## calcium indium oxide CaIn10O16 (space group #160)
r2SCAN results
bulk modulus: 134 GPa

## strontium rhenium carbide Sr2ReC2 (space group #62)
PBEsol results
bulk modulus: 58 GPa